With r²SCAN, we obtain for Nb₆Mo₂Ga (space group P3̄m1, #164) a wavelength (dip in reflectance) of 470 nm and a reflectance (dip in reflectance) of 54 %.

Calculations on Mg₁₄HfZn (space group P6̄m2, #187) with r²SCAN yield a wavelength (dip in reflectance) of 500 nm and a reflectance (dip in reflectance) of 77 %.

With r²SCAN, we obtain for Sr2Mg (space group P4/mmm) a wavelength (dip in reflectance) of 550 nm and a reflectance (dip in reflectance) of 46 %.

With r²SCAN, we obtain for Hf₂Ir₃Pt₃ (space group Pmmm, #47) a wavelength (dip in reflectance) of 550 nm and a reflectance (dip in reflectance) of 46 %.

Calculations on Ba₂Ag₃AlSn₄ (space group P4̄m2, #115) with r²SCAN yield a wavelength (dip in reflectance) of 620 nm and a reflectance (dip in reflectance) of 46 %.

With r²SCAN, we obtain for Y2Ni7Al12 (space group P-6) a wavelength (dip in reflectance) of 440 nm and a reflectance (dip in reflectance) of 48 %.

With r²SCAN, we obtain for Ba₂Cu₃ (space group R3̄m, #166) a wavelength (dip in reflectance) of 520 nm and a reflectance (dip in reflectance) of 37 %.

With r²SCAN, we obtain for LaMgAuZn (space group F-43m) a wavelength (dip in reflectance) of 470 nm and a reflectance (dip in reflectance) of 44 %.

With r2SCAN+rVV10, we obtain for SnTe₂ (tin ditelluride) (space group P6₃mc, #186) a wavelength (dip in reflectance) of 420 nm and a reflectance (dip in reflectance) of 37 %.

Calculations on V5Mo4Au (space group P4/mmm) with r²SCAN yield a wavelength (dip in reflectance) of 430 nm and a reflectance (dip in reflectance) of 55 %.

Calculations on YNb2Ga4 (space group I4/mmm) with r²SCAN yield a wavelength (dip in reflectance) of 660 nm and a reflectance (dip in reflectance) of 46 %.

With r²SCAN, we obtain for Ba₂Pd₃CuGe₄ (space group P4̄m2, #115) a wavelength (dip in reflectance) of 420 nm and a reflectance (dip in reflectance) of 31 %.

Calculations on MgNi₂Ga₂ (space group P3̄m1, #164) with r²SCAN yield a wavelength (dip in reflectance) of 520 nm and a reflectance (dip in reflectance) of 33 %.

With r²SCAN, we obtain for TiCu2 (space group I4/mmm) a wavelength (dip in reflectance) of 420 nm and a reflectance (dip in reflectance) of 41 %.

With r²SCAN, we obtain for Ca5In4Ge (space group P4/mmm) a wavelength (dip in reflectance) of 480 nm and a reflectance (dip in reflectance) of 50 %.

With r²SCAN, we obtain for Hf4ZnInC2 (space group P-6m2) a wavelength (dip in reflectance) of 550 nm and a reflectance (dip in reflectance) of 39 %.